Computed values

r2SCAN+rVV10 gives monoclinic Sr2InBiP (P21/m) an absorptive part of the interband relative permittivity at 3 eV of 12 and an absorptive part of the interband relative permittivity at 5 eV of 7.1.
r²SCAN gives Sr2Cu2Ga3 (C2/m) an absorptive part of the interband relative permittivity at 0.5 eV of 54, an absorptive part of the interband relative permittivity at 0.75 eV of 36, an absorptive part of the interband relative permittivity at 1 eV of 30, an absorptive part of the interband relative permittivity at 1.25 eV of 24, an absorptive part of the interband relative permittivity at 1.5 eV of 23 and an absorptive part of the interband relative permittivity at 2 eV of 18.
r²SCAN predicts that orthorhombic TiNbPd4 (Pmmm) has an absorptive part of the interband relative permittivity at 3 eV of 28 and an absorptive part of the interband relative permittivity at 5 eV of 8.9.
r²SCAN predicts that orthorhombic LaRh3GaB (Cmcm) has an absorptive part of the interband relative permittivity at 0.5 eV of 68, an absorptive part of the interband relative permittivity at 0.75 eV of 50, an absorptive part of the interband relative permittivity at 1 eV of 29, an absorptive part of the interband relative permittivity at 1.25 eV of 25, an absorptive part of the interband relative permittivity at 1.5 eV of 26 and an absorptive part of the interband relative permittivity at 2 eV of 19.
r²SCAN predicts that orthorhombic Mg8RhPd2 (Immm) has an absorptive part of the interband relative permittivity at 3 eV of 8.9 and an absorptive part of the interband relative permittivity at 5 eV of 3.4.
r²SCAN predicts that orthorhombic TiCoIrPt (Pmmm) has an absorptive part of the interband relative permittivity at 3 eV of 34 and an absorptive part of the interband relative permittivity at 5 eV of 7.7.
r²SCAN predicts that monoclinic Pd3Au2Sb2 (C2/m) has an absorptive part of the interband relative permittivity at 0.5 eV of 45, an absorptive part of the interband relative permittivity at 0.75 eV of 39, an absorptive part of the interband relative permittivity at 1 eV of 31, an absorptive part of the interband relative permittivity at 1.25 eV of 26, an absorptive part of the interband relative permittivity at 1.5 eV of 25 and an absorptive part of the interband relative permittivity at 2 eV of 17.
r²SCAN predicts that cubic Sc2RuAg (Fm-3m) has an absorptive part of the interband relative permittivity at 3 eV of 12 and an absorptive part of the interband relative permittivity at 5 eV of 8.7.
r2SCAN+rVV10 predicts that rhombohedral ScZrSb2 (R-3m) has an absorptive part of the interband relative permittivity at 3 eV of 13 and an absorptive part of the interband relative permittivity at 5 eV of 9.9.
r²SCAN gives L21 Co2MnSb an absorptive part of the interband relative permittivity at 0.5 eV of 7.1, an absorptive part of the interband relative permittivity at 0.75 eV of 1.8, an absorptive part of the interband relative permittivity at 1 eV of 0.67, an absorptive part of the interband relative permittivity at 1.25 eV of 0.65, an absorptive part of the interband relative permittivity at 1.5 eV of 1.7 and an absorptive part of the interband relative permittivity at 2 eV of 7.0.
r²SCAN predicts that monoclinic ScRuGa2 (P21/m) has an absorptive part of the interband relative permittivity at 0.5 eV of 30, an absorptive part of the interband relative permittivity at 0.75 eV of 29, an absorptive part of the interband relative permittivity at 1 eV of 32, an absorptive part of the interband relative permittivity at 1.25 eV of 26, an absorptive part of the interband relative permittivity at 1.5 eV of 23 and an absorptive part of the interband relative permittivity at 2 eV of 22.
r2SCAN+rVV10 gives rhombohedral Ca2S (R-3m) an absorptive part of the interband relative permittivity at 3 eV of 0.83 and an absorptive part of the interband relative permittivity at 5 eV of 3.8.